Compound	Space group	Functional	Remark	Result
Ti3Rh2Zn	P4/mmm	r²SCAN	elastically unstable	C11 174 GPa; C12 192 GPa; C13 152 GPa; C33 198 GPa; C44 64.3 GPa; C66 72.2 GPa
Ag2TiSnS4	Pmn21	r²SCAN	-	C11 95.6 GPa; C12 36.1 GPa; C13 39.7 GPa; C22 45.4 GPa; C23 23.7 GPa; C33 54.8 GPa